Simulation summary

In2AlNSb2 (space group P3m1) / HSE (remark: without LO-TO splitting) / highest optical phonon frequency at Γ: 696 1/cm
barium zinc oxide BaZnO<sub>2</sub> (space group P3<sub>1</sub>21, no. 152) / MACE-MPA-0 (machine-learned potential) / formation energy: -2.1 eV/atom
Na3SmBr6 (space group R-3) / r2SCAN+rVV10 / 298 K rms displacement ⟨u_c²⟩^(1/2) of sodium atoms: 0.188 Å / square root of the mean-square displacement (MSD) of Na along an axis normal to c at 298 K: 0.177 Å / 298 K rms displacement ⟨u_c²⟩^(1/2) of samarium atoms: 0.120 Å / square root of the mean-square displacement (MSD) of Sm along an axis normal to c at 298 K: 0.144 Å / 298 K rms displacement ⟨u_c²⟩^(1/2) of bromine atoms: 0.173 Å / square root of the mean-square displacement (MSD) of Br along an axis normal to c at 298 K: 0.170 Å
titanium aluminum carbide Ti<sub>6</sub>Al<sub>2</sub>C (space group Fm-3m, no. 225) / MS-PBEl / net magnetization: 0.2 μB/atom
YMgRh intermetallic (space group Pnma, no. 62) / r²SCAN / bare intraband plasma frequency ħω_p: 3.78 eV / smallest eigenvalue of the unscreened plasma frequency tensor: 3.44 eV / ħω of the lowest plasmon: 12.22 eV / −ε<sub>1</sub>/ε<sub>2</sub> at 633 nm: 0.12 / opaque-surface solar absorptance α<sub>sol</sub>: 40 % / fraction of daylight transmitted by a 10-nm-thick film: 23 %
molybdenum bromide MoBr<sub>4</sub> (space group C2/m, no. 12) / HSE / largest local magnetic moment (spin contribution): 0.870 μB
titanium silicide TiSi (space group Cmcm, no. 63) / r²SCAN / mass per unit volume: 4.275 g/cm^3 / average nearest-neighbor distance ⟨d<sub>NN</sub>⟩: 2.464 Å / a-axis length: 3.509 Å / lattice parameter b: 9.361 Å / unit-cell parameter c: 3.592 Å / average Ti-site bond length (7 nearest neighbors): 2.624 Å [measured: TiSi (Pnma): density 4.21 g/cm³ (X-ray)]
Au3Zn (space group P4/mmm) / vdW-DF-cx / elastic constant C<sub>13</sub>: 154.8 GPa / elastic constant C<sub>33</sub>: 155.1 GPa / elastic constant C<sub>44</sub>: 54.86 GPa / ν<sub>VRH</sub>: 0.449 / longitudinal acoustic velocity (polycrystalline average): 3.253 km s⁻¹ / transverse wave speed c<sub>T</sub> in a polycrystalline solid: 0.989 km s⁻¹